Calculated properties

1. Ba3I5Cl (Amm2): r2SCAN+rVV10 unit cell volume 719.8 Å³, number of formula units Z 2
2. LiSc₄Al₃ intermetallic (Im-3m): DFT (r2SCAN) volume of the unit cell 313.1 Å³, number of formula units Z 2
3. RbMn₂AsS (Pnma): r2SCAN+rVV10 volume of the conventional unit cell 457.0 Å³, number of formula units Z 4, volume per atom 22.85 Å³
4. ordered Ge₀.₅Si₀.₅C (P-6m2): DFT (LDA) unit cell volume (4 atoms) 57.67 Å³, volume per atom 14.42 Å³
5. Ta₆TiSiC₄ (P-6m2): DFT (PBE) cell volume (12 atoms) 160.9 Å³
6. CuHg(SeO₃)₂ (P2₁/c): LAK unit cell volume 611.2 Å³, number of atoms in the cell 40, volume per atom 15.28 Å³
7. tungsten molybdenum sulfide WMo₂S₆ (Cm): PET-OMat-S+D3(BJ) (machine-learned potential) unit cell volume 315.5 Å³, number of atoms in the cell 18
8. Sn3Ge3N8 (Imm2): DFT (PBE) volume of the conventional unit cell (28 atoms) 335.8 Å³, volume per atom 11.99 Å³
9. Pd₄Te₇Se (P3m1): hybrid DFT (HSE06) unit cell volume 286.6 Å³, number of formula units Z 1
10. CrFe₅Al₄ intermetallic (P4/mmm): DFT (PBEsol) conventional cell volume 112.7 Å³, number of formula units Z 1
11. tin germanide SnGe₃ (P3m1): PET-OMAD-S (machine-learned potential) volume of the conventional unit cell 102.6 Å³, number of formula units Z 1
12. CaC2-type LuC2 (I4/mmm): DFT (r2SCAN) volume of the conventional unit cell (Z = 2) 76.19 Å³, volume per atom 12.70 Å³